[r2SCAN+SOC] orthorhombic BaLaAgSe₃ [Cmcm], p-type transport: Seebeck coefficient at 300 K (doping 1e+18 per cm³) = 498 μV/K, Seebeck coefficient at 300 K (doping 1e+19 per cm³) = 307 μV/K, Seebeck coefficient at 300 K (doping 1e+20 per cm³) = 147 μV/K, Seebeck coefficient at 300 K (doping 1e+21 per cm³) = 43 μV/K
[r2SCAN+SOC] orthorhombic Na₂S₅ [Pnma], CB electrons: Seebeck coefficient at 300 K (doping 1e+18 per cm³) = -652 μV/K, Seebeck coefficient at 300 K (doping 1e+19 per cm³) = -455 μV/K, Seebeck coefficient at 300 K (doping 1e+20 per cm³) = -262 μV/K, Seebeck coefficient at 300 K (doping 1e+21 per cm³) = -101 μV/K
[r2SCAN+SOC] baddeleyite (ZrO₂), CB electrons: Seebeck coefficient at 300 K (doping 1e+18 per cm³) = -619 μV/K, Seebeck coefficient at 300 K (doping 1e+19 per cm³) = -421 μV/K, Seebeck coefficient at 300 K (doping 1e+20 per cm³) = -228 μV/K, Seebeck coefficient at 300 K (doping 1e+21 per cm³) = -76 μV/K
[HSE06+SOC] Ca2Hf3O8 [C2/m], holes: Seebeck coefficient at 300 K (doping 1e+18 per cm³) = 740 μV/K, Seebeck coefficient at 300 K (doping 1e+19 per cm³) = 542 μV/K, Seebeck coefficient at 300 K (doping 1e+20 per cm³) = 345 μV/K, Seebeck coefficient at 300 K (doping 1e+21 per cm³) = 158 μV/K
[r2SCAN+SOC] orthorhombic KCuHfS₃ [Cmcm], p-type transport (remark: The undoped crystal's own electrons and holes change the coefficient by 10 μV/K or more up to 10¹⁸ per cm³ at 900 K, and the second set's often at heavier doping and lower temperature too. Those values hang on the gap, and on giving electrons and holes the same relaxation time. r2SCAN usually makes a gap too narrow. HSE06 gives these bands a gap of 1.64 eV): Seebeck coefficient at 300 K (doping 1e+18 per cm³) = 534 μV/K, Seebeck coefficient at 300 K (doping 1e+19 per cm³) = 336 μV/K, Seebeck coefficient at 300 K (doping 1e+20 per cm³) = 148 μV/K, Seebeck coefficient at 300 K (doping 1e+21 per cm³) = 26 μV/K
[r2SCAN+SOC] kesterite Cu₂ZnGeTe₄, p-type transport (remark: The undoped crystal's own electrons and holes change the coefficient by 10 μV/K or more up to 10²⁰ per cm³ at 300 K, up to 10²⁰ at 600 K and up to 10²⁰ at 900 K, and the second set's often at heavier doping and lower temperature too. Those values, of which some even have their sign reversed, hang on the overlap, and on giving electrons and holes the same relaxation time. r2SCAN can close a real gap. HSE06 gives these bands a gap of 0.37 eV): Seebeck coefficient at 300 K (doping 1e+18 per cm³) = -13 μV/K, Seebeck coefficient at 300 K (doping 1e+19 per cm³) = 3 μV/K, Seebeck coefficient at 300 K (doping 1e+20 per cm³) = 71 μV/K, Seebeck coefficient at 300 K (doping 1e+21 per cm³) = 33 μV/K
[r2SCAN+SOC] hexagonal KSnAs [P6₃mc], CB electrons (remark: The undoped crystal's own electrons and holes change the coefficient by 10 μV/K or more up to 10¹⁸ per cm³ at 900 K, and the second set's often at heavier doping and lower temperature too. Those values hang on the gap, and on giving electrons and holes the same relaxation time. r2SCAN usually makes a gap too narrow. HSE06 gives these bands a gap of 0.87 eV): Seebeck coefficient at 300 K (doping 1e+18 per cm³) = -232 μV/K, Seebeck coefficient at 300 K (doping 1e+19 per cm³) = -110 μV/K, Seebeck coefficient at 300 K (doping 1e+20 per cm³) = -112 μV/K, Seebeck coefficient at 300 K (doping 1e+21 per cm³) = -41 μV/K
[r2SCAN+SOC] CdSc₂S₄ thiospinel, CB electrons: Seebeck coefficient at 300 K (doping 1e+18 per cm³) = -344 μV/K, Seebeck coefficient at 300 K (doping 1e+19 per cm³) = -162 μV/K, Seebeck coefficient at 300 K (doping 1e+20 per cm³) = -48 μV/K
[r2SCAN+SOC] AuGaO2 [R-3m], electrons (remark: The undoped crystal's own electrons and holes change the coefficient by 10 μV/K or more up to 10¹⁸ per cm³ at 300 K, up to 10¹⁹ at 600 K and up to 10²⁰ at 900 K, and the second set's often at heavier doping and lower temperature too. Those values, of which some even have their sign reversed, hang on the gap, and on giving electrons and holes the same relaxation time. r2SCAN usually makes a gap too narrow. HSE06 gives these bands a gap of 0.94 eV): Seebeck coefficient at 300 K (doping 1e+18 per cm³) = -184 μV/K, Seebeck coefficient at 300 K (doping 1e+19 per cm³) = -197 μV/K, Seebeck coefficient at 300 K (doping 1e+20 per cm³) = -62 μV/K
[HSE06+SOC] monoclinic Rb₂PaF₇ [C2/c], p-type transport (remark: The holes are so heavy that they may hop rather than move in bands, which the calculation assumes): Seebeck coefficient at 300 K (doping 1e+18 per cm³) = 738 μV/K, Seebeck coefficient at 300 K (doping 1e+19 per cm³) = 540 μV/K, Seebeck coefficient at 300 K (doping 1e+20 per cm³) = 341 μV/K, Seebeck coefficient at 300 K (doping 1e+21 per cm³) = 143 μV/K
[r2SCAN+SOC] monoclinic ordered SnTe₀.₂S₀.₈ [C2/m], p-type transport (remark: The undoped crystal's own electrons and holes change the coefficient by 10 μV/K or more up to 10¹⁹ per cm³ at 300 K, up to 10¹⁹ at 600 K and up to 10²⁰ at 900 K, and the second set's often at heavier doping and lower temperature too. Those values hang on the gap, and on giving electrons and holes the same relaxation time. r2SCAN can close a real gap. HSE06 gives these bands no gap): Seebeck coefficient at 300 K (doping 1e+19 per cm³) = 128 μV/K, Seebeck coefficient at 300 K (doping 1e+20 per cm³) = 53 μV/K
[r2SCAN+SOC] monoclinic PdGeO₄ [C2/m], p-type transport: Seebeck coefficient at 300 K (doping 1e+18 per cm³) = 682 μV/K, Seebeck coefficient at 300 K (doping 1e+19 per cm³) = 484 μV/K, Seebeck coefficient at 300 K (doping 1e+20 per cm³) = 290 μV/K, Seebeck coefficient at 300 K (doping 1e+21 per cm³) = 120 μV/K
[HSE06+SOC] Ba2Pt3O8 [C2/m], holes: Seebeck coefficient at 300 K (doping 1e+18 per cm³) = 609 μV/K, Seebeck coefficient at 300 K (doping 1e+19 per cm³) = 411 μV/K, Seebeck coefficient at 300 K (doping 1e+20 per cm³) = 218 μV/K, Seebeck coefficient at 300 K (doping 1e+21 per cm³) = 67 μV/K
[r2SCAN+SOC] rhombohedral AgRhS₂ [R3̄m], CB electrons (remark: The undoped crystal's own electrons and holes change the coefficient by 10 μV/K or more up to 10¹⁸ per cm³ at 900 K, and the second set's often at heavier doping and lower temperature too. Those values hang on the gap, and on giving electrons and holes the same relaxation time. r2SCAN usually makes a gap too narrow. HSE06 gives these bands a gap of 1.64 eV): Seebeck coefficient at 300 K (doping 1e+18 per cm³) = -503 μV/K, Seebeck coefficient at 300 K (doping 1e+19 per cm³) = -308 μV/K, Seebeck coefficient at 300 K (doping 1e+20 per cm³) = -132 μV/K, Seebeck coefficient at 300 K (doping 1e+21 per cm³) = -37 μV/K
[HSE06+SOC] tetragonal BeCdSi₂As₄ [I4̄], CB electrons: Seebeck coefficient at 300 K (doping 1e+18 per cm³) = -526 μV/K, Seebeck coefficient at 300 K (doping 1e+19 per cm³) = -330 μV/K, Seebeck coefficient at 300 K (doping 1e+20 per cm³) = -150 μV/K, Seebeck coefficient at 300 K (doping 1e+21 per cm³) = -50 μV/K
[HSE06+SOC] MgSnAsP [I212121], electrons: Seebeck coefficient at 300 K (doping 1e+18 per cm³) = -239 μV/K, Seebeck coefficient at 300 K (doping 1e+19 per cm³) = -86 μV/K, Seebeck coefficient at 300 K (doping 1e+20 per cm³) = -54 μV/K
[r2SCAN+SOC] trigonal Bi₂Sn₅S₈ [P3̄m1], p-type transport (remark: The undoped crystal's own electrons and holes change the coefficient by 10 μV/K or more up to 10²⁰ per cm³ at 300 K, up to 10²⁰ at 600 K and up to 10²⁰ at 900 K, and the second set's often at heavier doping and lower temperature too. Those values hang on the overlap, and on giving electrons and holes the same relaxation time. r2SCAN can close a real gap. HSE06 gives these bands no gap): Seebeck coefficient at 300 K (doping 1e+18 per cm³) = 12 μV/K, Seebeck coefficient at 300 K (doping 1e+19 per cm³) = 12 μV/K, Seebeck coefficient at 300 K (doping 1e+20 per cm³) = 16 μV/K, Seebeck coefficient at 300 K (doping 1e+21 per cm³) = 14 μV/K
[r2SCAN+SOC] rhombohedral ordered MgTe₀.₅S₀.₅ [R3m], CB electrons: Seebeck coefficient at 300 K (doping 1e+18 per cm³) = -323 μV/K, Seebeck coefficient at 300 K (doping 1e+19 per cm³) = -144 μV/K, Seebeck coefficient at 300 K (doping 1e+20 per cm³) = -39 μV/K
[HSE06+SOC] tetragonal TaBO₄ [I4₁/amd], p-type transport: Seebeck coefficient at 300 K (doping 1e+18 per cm³) = 630 μV/K, Seebeck coefficient at 300 K (doping 1e+19 per cm³) = 432 μV/K, Seebeck coefficient at 300 K (doping 1e+20 per cm³) = 237 μV/K, Seebeck coefficient at 300 K (doping 1e+21 per cm³) = 73 μV/K
[r2SCAN+SOC] triclinic InSnSe₃ [P1̄], CB electrons (remark: The undoped crystal's own electrons and holes change the coefficient by 10 μV/K or more up to 10²¹ per cm³ at 300 K, up to 10²¹ at 600 K and up to 10²¹ at 900 K, and the second set's often at heavier doping and lower temperature too. Those values, of which some even have their sign reversed, hang on the overlap, and on giving electrons and holes the same relaxation time. r2SCAN can close a real gap. HSE06 gives these bands no gap): Seebeck coefficient at 300 K (doping 1e+18 per cm³) = 0 μV/K, Seebeck coefficient at 300 K (doping 1e+19 per cm³) = 1 μV/K, Seebeck coefficient at 300 K (doping 1e+20 per cm³) = 1 μV/K, Seebeck coefficient at 300 K (doping 1e+21 per cm³) = 5 μV/K
[HSE06+SOC] monoclinic AgTeO₃ [P2₁/m], CB electrons: Seebeck coefficient at 300 K (doping 1e+18 per cm³) = -551 μV/K, Seebeck coefficient at 300 K (doping 1e+19 per cm³) = -353 μV/K, Seebeck coefficient at 300 K (doping 1e+20 per cm³) = -161 μV/K, Seebeck coefficient at 300 K (doping 1e+21 per cm³) = -38 μV/K
[HSE06+SOC] Al2SiS [I-42d], holes: Seebeck coefficient at 300 K (doping 1e+18 per cm³) = 597 μV/K, Seebeck coefficient at 300 K (doping 1e+19 per cm³) = 400 μV/K, Seebeck coefficient at 300 K (doping 1e+20 per cm³) = 219 μV/K, Seebeck coefficient at 300 K (doping 1e+21 per cm³) = 110 μV/K
[r2SCAN+SOC] rhombohedral Bi₂Ge₃Te₆ [R3̄m], CB electrons (remark: The undoped crystal's own electrons and holes change the coefficient by 10 μV/K or more up to 10¹⁹ per cm³ at 300 K, up to 10¹⁹ at 600 K and up to 10²⁰ at 900 K, and the second set's often at heavier doping and lower temperature too. Those values, of which some even have their sign reversed, hang on the gap, and on giving electrons and holes the same relaxation time. r2SCAN usually makes a gap too narrow. HSE06 gives these bands a gap of 0.19 eV): Seebeck coefficient at 300 K (doping 1e+19 per cm³) = -161 μV/K, Seebeck coefficient at 300 K (doping 1e+20 per cm³) = -44 μV/K
[r2SCAN+SOC] tetragonal ThSiS [I4/mmm], p-type transport (remark: The undoped crystal's own electrons and holes change the coefficient by 10 μV/K or more up to 10²¹ per cm³ at 300 K, up to 10²¹ at 600 K and up to 10²¹ at 900 K, and the second set's often at heavier doping and lower temperature too. Those values hang on the overlap, and on giving electrons and holes the same relaxation time. r2SCAN can close a real gap. HSE06 gives these bands no gap): Seebeck coefficient at 300 K (doping 1e+18 per cm³) = 51 μV/K, Seebeck coefficient at 300 K (doping 1e+19 per cm³) = 50 μV/K, Seebeck coefficient at 300 K (doping 1e+20 per cm³) = 49 μV/K, Seebeck coefficient at 300 K (doping 1e+21 per cm³) = 25 μV/K
[r2SCAN+SOC] rhombohedral KBS₂ [R3̄c], p-type transport: Seebeck coefficient at 300 K (doping 1e+18 per cm³) = 547 μV/K, Seebeck coefficient at 300 K (doping 1e+19 per cm³) = 351 μV/K, Seebeck coefficient at 300 K (doping 1e+20 per cm³) = 167 μV/K, Seebeck coefficient at 300 K (doping 1e+21 per cm³) = 34 μV/K
[HSE06+SOC] monoclinic Li₅NbO₅ [C2/c], p-type transport: Seebeck coefficient at 300 K (doping 1e+18 per cm³) = 764 μV/K, Seebeck coefficient at 300 K (doping 1e+19 per cm³) = 566 μV/K, Seebeck coefficient at 300 K (doping 1e+20 per cm³) = 368 μV/K, Seebeck coefficient at 300 K (doping 1e+21 per cm³) = 173 μV/K
[r2SCAN+SOC] monoclinic Ag₂CdSnSe₃S [Cm], p-type transport (remark: The undoped crystal's own electrons and holes change the coefficient by 10 μV/K or more up to 10¹⁹ per cm³ at 600 K and up to 10²⁰ at 900 K, and the second set's often at heavier doping and lower temperature too. Those values, of which some even have their sign reversed, hang on the gap, and on giving electrons and holes the same relaxation time. r2SCAN usually makes a gap too narrow. HSE06 gives these bands a gap of 0.81 eV): Seebeck coefficient at 300 K (doping 1e+18 per cm³) = 472 μV/K, Seebeck coefficient at 300 K (doping 1e+19 per cm³) = 287 μV/K, Seebeck coefficient at 300 K (doping 1e+20 per cm³) = 144 μV/K, Seebeck coefficient at 300 K (doping 1e+21 per cm³) = 73 μV/K
[HSE06+SOC] orthorhombic ScNbCo₂Bi₂ [Pmn2₁], p-type transport: Seebeck coefficient at 300 K (doping 1e+18 per cm³) = 501 μV/K, Seebeck coefficient at 300 K (doping 1e+19 per cm³) = 306 μV/K, Seebeck coefficient at 300 K (doping 1e+20 per cm³) = 136 μV/K, Seebeck coefficient at 300 K (doping 1e+21 per cm³) = 49 μV/K
[HSE06+SOC] CuGeSiP3 [Cm], electrons: Seebeck coefficient at 300 K (doping 1e+18 per cm³) = -479 μV/K, Seebeck coefficient at 300 K (doping 1e+19 per cm³) = -287 μV/K, Seebeck coefficient at 300 K (doping 1e+20 per cm³) = -116 μV/K, Seebeck coefficient at 300 K (doping 1e+21 per cm³) = -41 μV/K
[HSE06+SOC] tetragonal La₂H₅ [I4₁/amd], CB electrons: Seebeck coefficient at 300 K (doping 1e+18 per cm³) = -3 μV/K, Seebeck coefficient at 300 K (doping 1e+19 per cm³) = -3 μV/K, Seebeck coefficient at 300 K (doping 1e+20 per cm³) = -3 μV/K, Seebeck coefficient at 300 K (doping 1e+21 per cm³) = -6 μV/K
[HSE06+SOC] trigonal Bi₂Sn₂Se₅ [P3̄m1], CB electrons: Seebeck coefficient at 300 K (doping 1e+18 per cm³) = -148 μV/K, Seebeck coefficient at 300 K (doping 1e+19 per cm³) = -132 μV/K, Seebeck coefficient at 300 K (doping 1e+20 per cm³) = -65 μV/K
[r2SCAN+SOC] orthorhombic Mg₂ZnSeS₂ [Cmc2₁], p-type transport: Seebeck coefficient at 300 K (doping 1e+18 per cm³) = 590 μV/K, Seebeck coefficient at 300 K (doping 1e+19 per cm³) = 394 μV/K, Seebeck coefficient at 300 K (doping 1e+20 per cm³) = 210 μV/K, Seebeck coefficient at 300 K (doping 1e+21 per cm³) = 78 μV/K